compound; space group; case; method; remark; result
CsRbMgCd2Te4; Pbam; (001) surface; r2SCAN+rVV10; may be polar; surface energy 0.71 J/m²
monoclinic Zn4Au2Ag3; C2/m, no. 12; -; r2SCAN; -; calculated band gap 0.00 eV
melt-quenched amorphous O71.43Nb28.57; -; substitutional C impurity at the O site, mean across sites; HSE06; "this method failed its lab check; a learned potential made the glass"; effective correlation energy U (charge +1) -0.56 eV
tetragonal ordered Hg0.5Cd0.5Te; P-4m2, no. 115; -; r2SCAN+rVV10 and r2SCAN; -; "elastic constant (C11) 65.3 GPa; elastic constant (C12) 26.2 GPa; elastic constant (C13) 37.9 GPa; elastic constant (C33) 53.0 GPa; elastic constant (C44) 19.3 GPa; elastic constant (C66) 7.7 GPa"
Pr3ScCo8As8; P4/mmm; -; r2SCAN; 4f levels left out; calculated band gap 0.00 eV
In3GaP4; I-42m; -; ensemble Monte Carlo (on r2SCAN's valleys corrected by HSE06); -; "fall of the electrons' velocity between the field of its maximum and twice that field 30 %; maximum drift velocity of electrons 2.30 10⁷ cm/s; field at which electrons reach 90% of their maximum velocity 9.1 kV/cm; electron mobility along the field by Monte Carlo 4200 cm²/(V s); field at the electrons' peak velocity 13 kV/cm; mean energy of electrons at 100 kV/cm 0.787 eV"
Si(110)–LaOs2 interface; -; -; r2SCAN with HSE06 band edges; this method failed its lab check; "electron barrier 0.44 eV; hole barrier 0.67 eV"
orthorhombic InAu3La; Cmcm, no. 63; -; r2SCAN; -; "permittivity at 633 nm (ε1) -12; permittivity at 633 nm (ε2) 15"
Sr2Bi3; Pnna; -; r2SCAN+rVV10; -; "width of hyperbolic range 0.00 eV; mean interband ε2 from 800 to 2500 nm 20"
orthorhombic PdLa2; Pnma, no. 62; -; r2SCAN; -; "mean Bader charge (La) 1.02 e; mean Bader charge (Pd) -2.03 e"
orthorhombic Ag2Sr (011); Imma, no. 74; outermost layer Ag, subsurface SrAg; r2SCAN; -; outer atoms move out from slab middle (Ag) -0.23 Å
monoclinic TiAl2Cl8; P2_1/c, no. 14; -; r2SCAN+U+rVV10; -; "field gradient Vzz (Al) -1.69 ×10²¹ V/m²; field gradient's asymmetry (Al) 0.42; quadrupole coupling size (Al) 6.00 MHz; highest NQR line (Al) 1.74 MHz; field gradient Vzz (Ti) -5.74 ×10²¹ V/m²; field gradient's asymmetry (Ti) 0.45"
InGaAs2(001) [P-4m2] [zincblende (100)] on FeAs2(101) [Pnnm]; -; -; r2SCAN+rVV10; -; shortest distance across 2.39 Å
tetragonal dimercury difluoride; I4/mmm, no. 139; -; HSEsol; -; electron effective mass 0.40 electron masses
hexagonal Cs2W3O12Te; P6_3, no. 173; -; optB88-vdW; -; calculated least direct gap 2.81 eV
PdPuI6; C2/m; -; r2SCAN+rVV10 shifted to the HSE06 gap; -; "refractive index at 589 nm (at 32° from c) 1.18; refractive index at 589 nm (along b) 3.05; refractive index at 589 nm (at 55° from a) 2.89"
tetragonal CoNb4Si (201); P4/mcc, no. 124; non-spin-polarized; PBEsol; -; work function 4.06 eV
orthorhombic Al4CoY; Cmcm, no. 63; -; r2SCAN; -; "colour CIELAB (L*) 79; colour CIELAB (a*) -1; colour CIELAB (b*) 0.00; colour CIELAB (C*) 1"
BaRhCuZn; R3m; -; r2SCAN; -; phonon energy below which half of the resistivity at 77 K lies 8.8 meV
hexagonal Zr5Hf; P-62m, no. 189; -; r2SCAN; -; "field gradient Vzz (Hf) 7.44 ×10²¹ V/m²; field gradient's asymmetry (Hf) 0.00; quadrupole coupling size (Hf) 606 MHz; highest NQR line (Hf) 130 MHz"
monoclinic Ga4Co3; C2/m, no. 12; -; HSE06; -; calculated band gap 0.00 eV
cubic Al3Fe5; Im-3m, no. 229; under biaxial strain of +2% in the (001) plane; HSEsol; -; magnetic moment 1.61 μB per atom
monoclinic YSiF7; P2_1/c, no. 14; -; r2SCAN; -; "hole mass (along b) 9.5 m_e; hole mass (at 12° from the normal to the ab plane) 45 m_e"
tetragonal PdCo2La2P4; P-4m2, no. 115; -; r2SCAN; -; "mean Bader charge (La) 1.59 e; mean Bader charge (Co) 0.08 e; mean Bader charge (Pd) -0.32 e; mean Bader charge (P) -0.75 e"
orthorhombic CH3Cl3Sn; Pnma, no. 62; -; r2SCAN+rVV10; -; "energy above hull 42 meV/atom; cohesive energy 3.44 eV/atom; density 2.61 g/cm³; formation energy with spin-orbit coupling -0.675 eV/atom"
Na3Pm2AcSe6; C2/m; -; r2SCAN+rVV10; 4f levels left out; "energy above hull 7 meV/atom; density 5.30 g/cm³; formation energy with spin-orbit coupling -1.964 eV/atom"
Sc4SbTe2Se; P2/m; -; r2SCAN; -; "plasma frequency 3.19 eV; rms Fermi velocity 4.09 ×10⁵ m/s; resistivity times mean free path 21.0 ×10⁻¹⁶ Ω m²; lowest plasma frequency 2.69 eV; highest plasma frequency 3.57 eV; resistivity times mean free path along best axis 17.2 ×10⁻¹⁶ Ω m²"
orthorhombic Mo2W; Cmcm, no. 63; -; r2SCAN; -; mean interband ε2 from 800 to 2500 nm 23
tetragonal ZnYAsO; P4/nmm, no. 129; light: lamp, lifetime: 1, gap: HSE06, bands: semilocal; a photovoltaic cell's simulation (drift-diffusion, with HSE06's gap and AMSET on r2SCAN's bands); -; "cell efficiency under the lamp 4.6 %; open-circuit voltage under the lamp 0.64 V; short-circuit current per watt under the lamp 101 mA/W; fill factor under the lamp 71 %"
monoclinic AlY4Cl5 (010); C2/m, no. 12; film thickness 7.5 Å; HSE06; -; surface electron affinity 2.57 eV
orthorhombic KSr4B3O9; Ama2, no. 40; n-type carriers; r2SCAN with spin–orbit coupling; -; "highest power factor over relaxation time (300 K) 2.9 ×10¹⁰ W/(m K² s); highest power factor over relaxation time (600 K) 8.2 ×10¹⁰ W/(m K² s); highest power factor over relaxation time (900 K) 15 ×10¹⁰ W/(m K² s)"
CaCl2-type platinic oxide (010); -; outermost layer O, subsurface Pt; r2SCAN; -; tensile surface stress averaged over directions 1.7 N/m